First-principles data

- ScNbO4 (space group C2/m): DFT-LDA cell volume (Z = 4) 314.2 Å³
- Sc3Zr (space group P21/m): PET-OMAD-S (machine-learned potential) cell volume 185.5 Å³, number of atoms in the cell 8
- Hg4I7Br (space group Pmm2): r²SCAN+D3 cell volume 479.8 Å³, number of formula units Z 1, volume per atom 39.98 Å³
- BaPtBi (space group P2_13, #198): r²SCAN+rVV10 cell volume 380.8 Å³, number of formula units Z 4
- CuInAu2Sn2 (space group R3m, #160): HSEsol cell volume (hexagonal axes) 387.2 Å³, number of formula units Z 3, volume per atom 21.51 Å³
- rock-salt ZrN (space group Fm-3m): DFT (PBE) cell volume (8 atoms) 98.12 Å³, volume per atom 12.26 Å³
- rock-salt hafnium nitride: optB86b-vdW cell volume (Z = 4) 92.11 Å³
- Bi2PbSnO6 (space group R-3): rSCAN cell volume (hexagonal axes) 488.7 Å³, number of formula units Z 3
- AgSeH (space group Ama2, #40): DFT (r2SCAN) cell volume (Z = 4) 241.4 Å³
- fluorite zirconia: DFT-LDA cell volume 125.6 Å³, number of atoms in the cell 12, volume per atom 10.47 Å³
- Ti4VB2S2 (space group Cmce, #64): DFT (PBEsol) cell volume (Z = 4) 437.4 Å³, volume per atom 12.15 Å³
- BaAg2Sn2 (space group I4/mmm, #139): DFT (r2SCAN) cell volume 270.6 Å³, number of atoms in the cell 10
- anti-CdI2-type dititanium oxide: SevenNet-l3i5 (machine-learned potential) cell volume (Z = 1) 36.99 Å³
- Eu3Rh4Al12 (space group P63/mmc): DFT (r2SCAN) cell volume 651.3 Å³, number of atoms in the cell 38
- Ca2PtSi (space group Amm2): DFT (PBE) cell volume (8 atoms) 197.8 Å³
- nickel dioxide (space group Pnnm, #58): r²SCAN+rVV10 cell volume (Z = 2) 50.70 Å³